Simulation summary

Hf₃TaMn₂Au₁₈ [I4mm] by GGA-PBEsol -> volume of the unit cell (Z = 2) 835.3 Å³
ZrSe₃ [P2₁/m] by rev-vdW-DF2 -> volume of the conventional unit cell 190.8 Å³, number of formula units Z 2
ZrGa₂Al₃ [C2/c] by PET-MAD-S 1.6 (machine-learned potential) -> cell volume (Z = 4) 407.8 Å³
HfNbN₂ [P6̄m2] by GGA-PBE -> unit cell volume (Z = 1) 44.68 Å³
CoNbMo2O10 [P4mm] by PET-OMat-S (machine-learned potential) -> unit cell volume 204.4 Å³, number of atoms in the cell 14, volume per atom 14.60 Å³
Mg₃Nb₂Se₈ [C2/m] by r2SCAN meta-GGA -> unit cell volume 665.8 Å³, number of formula units Z 2
MnNbS₅ [P2₁/m] by r2SCAN+rVV10 -> cell volume V (Z = 2) 268.4 Å³
Na₆SnS₄ [P6₃mc] by PET-OMat-S (machine-learned potential) -> conventional cell volume (22 atoms) 559.6 Å³
Sc₄AgAl₃ [Pmmm] by rev-vdW-DF2 -> unit cell volume 154.6 Å³, number of atoms in the cell 8, volume per atom 19.33 Å³
NbMo₂S₃Se₃ [P3m1] by rev-vdW-DF2 -> unit cell volume (Z = 1) 175.2 Å³
HfMo₂N₃ [P3̄m1] by GGA-PBE -> cell volume (Z = 1) 64.31 Å³, volume per atom 10.72 Å³
TiTa2 [P63/mmc] by rMS-RPBEl -> conventional cell volume 222.8 Å³, number of atoms in the cell 12
CdVO2S [P4/mmm] by MACE-MPA-0 (machine-learned potential) -> unit-cell volume (Z = 1) 77.99 Å³, volume per atom 15.60 Å³
EuNi2Ge2 [I4/mmm] by r2SCAN meta-GGA -> unit cell volume (Z = 2) 168.6 Å³
RbScO₂ [R3̄m] by DFT-LDA -> volume of the conventional unit cell (hexagonal axes) 167.2 Å³, number of atoms in the cell 12
VWNi₂ [P1̄] by r2SCAN meta-GGA -> unit-cell volume (Z = 20) 995.2 Å³